DFT results

Task: estimate the HSE06 hybrid DFT result for the Li_i defect in Nb2O5 glass (mean over sites) (remark: this method missed its lab check; a learned potential made the glass; only 1 of 6 sites gave a value).
Answer: vertical level above valence band (charge 0 to +1) 3.34 eV and vertical level below conduction band (charge 0 to +1) 1.00 eV

Task: estimate the r²SCAN+rVV10 result for Rb3CeAc2S6 (space group C2/m).
Answer: field gradient Vzz (Ac) 16.4 ×10²¹ V/m² and field gradient's asymmetry (Ac) 0.01

Task: estimate the r2SCAN meta-GGA result for orthorhombic ZnSiN2 (space group Pna21).
Answer: lattice thermal conductivity along a at 300 K by the Boltzmann equation in r2SCAN 50.96 W/(m K), lattice thermal conductivity along b at 300 K by the Boltzmann equation in r2SCAN 52.54 W/(m K), lattice thermal conductivity along c at 300 K by the Boltzmann equation in r2SCAN 60.29 W/(m K), free path beyond which half of the heat is carried at 300 K by the Boltzmann equation in r2SCAN 702.9 nm, mean lattice thermal conductivity with one isotope of each element at 300 K by the Boltzmann equation in r2SCAN 56.44 W/(m K) and share of the heat-carrying phonons' scattering that is by four-phonon collisions at 300 K by the Boltzmann equation in r2SCAN 3.3 %

Q: What does rev-vdW-DF2 give for monoclinic Ta2Te3 (space group C2/m) (-1.5% uniaxial strain along [010], other dimensions held)?
A: The calculated band gap is 0.00 eV.

Q: What does r²SCAN+rVV10 give for monoclinic C2H10N2O12S4Zn3 (space group C2/c)?
A: The electron mass (at 12° from [101]) is 1.8 m_e, the electron mass (at 15° from [10−1]) is 3.7 m_e and the electron mass (along b) is 22 m_e.

Q: What does r²SCAN+rVV10 give for Ni3PtTe8 (space group C2/m)?
A: The formation energy is -0.28 eV/atom.

Q: What does HSE06 hybrid DFT give for cubic Cs3TbF6 (110) (space group Fm-3m) (outermost layer 2 F, subsurface Cs3TbF2, from the bulk band edges) (remark: 4f levels left out)?
A: The surface electron affinity is 0.62 eV.

Q: What does r2SCAN meta-GGA give for trigonal Np2AsON (space group P3m1)?
A: The electrons per atom (filled shells, As 4p) is 3.5, the band centre from the Fermi level (filled shells, As 4p) is -1.92 eV, the electrons per atom (filled shells, O 2p) is 4.6, the band centre from the Fermi level (filled shells, O 2p) is -5.24 eV, the electrons per atom (filled shells, N 2p) is 3.7 and the band centre from the Fermi level (filled shells, N 2p) is -3.29 eV.

Q: What does r²SCAN+rVV10 give for cubic SrPd2(111)/ε-GaSe(0001)?
A: The shortest distance across is 2.44 Å and the interface dipole is -0.99 eV.

Task: estimate the SevenNet-l3i5 (machine-learned potential) result for monoclinic Ba4Pd3PtTe4 (space group C2).
Answer: transverse speed of sound in a polycrystal 1.667 km/s and elastic Debye temperature 178.9 K

Q: What does evGW0@r²SCAN give for diindium pentatelluride(I)?
A: The calculated widest gap near the Fermi level is 1.460 eV and the calculated gap between filled and empty levels is 1.460 eV.

Task: estimate the r2SCAN meta-GGA result for monoclinic MgTa2O5 (space group C2).
Answer: volume 11.2 Å³/atom

Q: What does r2SCAN meta-GGA give for hexagonal Ti4SnON2 (space group P-6m2)?
A: The formation energy is -1.73 eV/atom.

Task: estimate the r²SCAN+rVV10 with HSE06 band edges result for the Vac_S defect in orthorhombic Rb2Hg3S4 (space group Ibam).
Answer: zero phonon line (electron capture at charge +2) 1.42 eV and classical barrier to nonradiative capture (electron capture at charge +2) 0.00 eV

Task: estimate the r2SCAN meta-GGA result for rhombohedral Na2YPuO6 (space group R3).
Answer: electron mass (in the ab plane) 7.2 m_e and electron mass (along c) 12 m_e

Task: estimate the r2SCAN meta-GGA result for orthorhombic Ti3Rh2Si3 (space group Cmcm).
Answer: plasma frequency 2.98 eV, rms Fermi velocity 2.78 ×10⁵ m/s, resistivity times mean free path 16.7 ×10⁻¹⁶ Ω m², lowest plasma frequency 2.88 eV, highest plasma frequency 3.05 eV and resistivity times mean free path along best axis 15.7 ×10⁻¹⁶ Ω m²